Q: What does DFT-r2SCAN give for LiGe2N3 (Cc)?
A: The cell volume per atom is 11 A^3/atom.

Q: What does r2SCAN+rVV10 give for CaHgCl4 (#88)?
A: The cell volume per atom is 25 A^3/atom.

Q: What does DFT-r2SCAN give for BaSrH3 (P3m1)?
A: The cell volume per atom is 20 A^3/atom.

Task: estimate the r2SCAN+rVV10 result for 2H-NbS2 (P63/mmc).
Answer: cell volume per atom 20 A^3/atom

Task: estimate the DFT-r2SCAN result for Fe3CoB2 (#28).
Answer: cell volume per atom 9 A^3/atom

Q: What does DFT-r2SCAN give for YMnIr (#74)?
A: The cell volume per atom is 18 A^3/atom.

Task: estimate the HSE06+D3 result for Ga2Te2Se (#44).
Answer: cell volume per atom 28 A^3/atom

Q: What does DFT-PBEsol give for HfMoV2O8 (#21) (2/2 SL)?
A: The cell volume per atom is 12 A^3/atom.